tetragonal SrRhHgGa2 (space group P4/mmm), lattice fixed to that of SrCoHgGa2 by PBEsol+DMFT -> Sommerfeld coefficient γ 5.590 mJ/(mol K²)
orthorhombic NbVAu8 (space group Cmmm) by PBEsol+DMFT -> Sommerfeld coefficient γ 22.93 mJ/(mol K²)
hexagonal Ti2NSb (space group P63/mmc) by PBEsol+DMFT -> Sommerfeld coefficient γ 5.756 mJ/(mol K²)
BaRh3Pb2 (space group P6/mmm) by PBEsol+DMFT -> Sommerfeld coefficient γ 7.362 mJ/(mol K²)
SrHfNiAs2 (space group I-4m2), on the lattice of SrTiNiAs2 by PBEsol+DMFT -> Sommerfeld coefficient γ 0.520 mJ/(mol K²)
orthorhombic Ru3CoAgAl4 (space group Fmm2), biaxial ε_∥ = +1.2%, (001) plane by PBEsol+DMFT -> Sommerfeld coefficient γ 45.675 mJ/(mol K²)
cubic Hf2VPt (space group Fm-3m) by PBEsol+DMFT -> Sommerfeld coefficient γ 29.636 mJ/(mol K²)
cubic HfRu3C (space group Pm-3m) by PBEsol+DMFT -> Sommerfeld coefficient γ 4.255 mJ/(mol K²)
monoclinic ZrMoS4 (space group Pm) by PBEsol+DMFT -> Sommerfeld coefficient γ 12.324 mJ/(mol K²)
tetragonal HfVGe(100) (space group P4/nmm), 3.7 Å thick by PBEsol+DMFT -> Sommerfeld coefficient γ 11.475 mJ/(mol K²)
cubic MgNbCo2(110) (space group Fm-3m), 8.4 Å thick by PBEsol+DMFT -> Sommerfeld coefficient γ 12.348 mJ/(mol K²)
tetragonal Zr4NiPd (space group P4/mmm) by PBEsol+DMFT -> Sommerfeld coefficient γ 14.718 mJ/(mol K²)